DFT results

Task: estimate the r²SCAN result for Pt5In (space group C2/m).
Answer: energy above hull 25 meV/atom, cohesive energy 5.40 eV/atom, states at Fermi level 0.96 per eV per atom, unenhanced Sommerfeld coefficient 13.50 mJ/(mol K²), density 18.96 g/cm³ and formation energy with spin-orbit coupling -0.242 eV/atom

Q: What does r²SCAN give for Mg4CuGa5 (space group I4)?
A: The energy above hull is 100 meV/atom, the cohesive energy is 2.57 eV/atom, the states at Fermi level is 0.26 per eV per atom, the unenhanced Sommerfeld coefficient is 6.0 mJ/(mol K²) and the density is 4.42 g/cm³.